Computed values

## YLuGa2O6 in I-42m, tetragonal
PET-MAD-S 1.6 (machine-learned potential) results
cell volume V: 215.8 Å³
number of atoms in the cell: 20

## Ca2Bi in I4/mmm
r2SCAN meta-GGA results
cell volume V: 396.5 Å³
number of formula units Z: 4

## InTe in P6_3/mmc, hexagonal
PBE+D3 results
cell volume V: 292.6 Å³
number of formula units Z: 4

## P4Se3 in R-3m
r²SCAN+rVV10 results
cell volume V (hexagonal axes, Z = 3): 432.3 Å³

## Tl2HfZrS4Cl2 in Pm, monoclinic
DFT (PBEsol) results
cell volume V: 256.4 Å³
number of atoms in the cell: 10

## Sc3Zn2Ge in P-3m1, trigonal
r2SCAN meta-GGA results
cell volume V (Z = 1): 110.1 Å³

## PbCuSeF in P4/nmm, tetragonal
PET-MAD-S 1.6 (machine-learned potential) results
cell volume V: 147.8 Å³
number of formula units Z: 2

## Cu8Si in I4/mmm, tetragonal
PET-OMAD-S (machine-learned potential) results
cell volume V: 205.7 Å³
number of atoms in the cell: 18
volume per atom: 11.43 Å³

## Cs2FeAlSe4 in C2, monoclinic
r²SCAN+rVV10 results
cell volume V: 527.8 Å³
number of atoms in the cell: 16
volume per atom: 32.99 Å³

## TaNbCN in Pmm2, orthorhombic
DFT (PBE) results
cell volume V: 90.01 Å³
number of formula units Z: 2

## GeV3OS4 in P-1, triclinic
r²SCAN+rVV10 results
cell volume V: 1185 Å³
number of formula units Z: 8
volume per atom: 16.46 Å³

## Au2GeTe3 in Imm2
DFT (PBEsol) results
cell volume V (12 atoms): 358.1 Å³
volume per atom: 29.84 Å³

## CsBaSbBr6 in P312, trigonal
DFT (PBEsol) results
cell volume V: 404.0 Å³
number of formula units Z: 1

## Ca2InVO6 in P21/c
r2SCAN meta-GGA results
cell volume V: 233.8 Å³
number of formula units Z: 2
volume per atom: 11.69 Å³

## Na2SrSiSe4 in I-42m, tetragonal
PET-OMat-S (machine-learned potential) results
cell volume V (Z = 2): 444.9 Å³
volume per atom: 27.81 Å³

## LuAlO3 in Pm-3m, cubic
r2SCAN meta-GGA results
cell volume V: 48.82 Å³
number of formula units Z: 1

## RuBe2 in P-62m, hexagonal
r2SCAN meta-GGA results
cell volume V (9 atoms): 85.50 Å³

## KRhPaS3 in Cmcm, orthorhombic
r2SCAN meta-GGA results
cell volume V: 555.1 Å³
number of formula units Z: 4
volume per atom: 23.13 Å³

## Sr2Mo2CP2 in C2/m
MACE-MPA-0 (machine-learned potential) results
cell volume V: 279.5 Å³
number of atoms in the cell: 14

## KRhBr6 in R-3
DFT (PBEsol) results
cell volume V (hexagonal axes, 24 atoms): 641.3 Å³

## AgAsF6 in Fm-3m
r2SCAN meta-GGA results
cell volume V: 580.2 Å³
number of formula units Z: 4

## chalcopyrite-type LiPN2
r²SCAN+rVV10 results
cell volume V (16 atoms): 147.5 Å³

## CrMo5N6 in P-3m1, trigonal
PET-OMat-S (machine-learned potential) results
cell volume V: 117.6 Å³
number of atoms in the cell: 12

## In5SbAs4 in R3m
GFN1-xTB (tight binding) results
cell volume V (hexagonal axes, 30 atoms): 881.5 Å³

## Na2MnKrI4 in I-42m, tetragonal
r2SCAN meta-GGA results
cell volume V (16 atoms): 698.9 Å³

## Ba2BiInSe5 in Cmc21
revPBE results
cell volume V: 1175 Å³
number of atoms in the cell: 36
volume per atom: 32.65 Å³

## SrAlRuO5 in C2/c, monoclinic
r2SCAN meta-GGA results
cell volume V (32 atoms): 403.8 Å³

## Rb2TlIn2 in I4/mmm, tetragonal
r²SCAN+rVV10 results
cell volume V (20 atoms): 738.0 Å³

## Ba2V4Te3O18 in C2/c, monoclinic
r²SCAN0 results
cell volume V: 1636 Å³
number of formula units Z: 4

## TiTa2Nb3Ge3 in R3, rhombohedral
PET-OMat-S (machine-learned potential) results
cell volume V (hexagonal axes): 492.8 Å³
number of atoms in the cell: 27
volume per atom: 18.25 Å³

## Ba3Nb2Tc2O12 in P4/mmm, tetragonal
r2SCAN meta-GGA results
cell volume V (Z = 1): 258.6 Å³

## Ba2SrZr3O9 in Pmm2, orthorhombic
DFT (PBE) results
cell volume V (Z = 1): 224.9 Å³
volume per atom: 15.00 Å³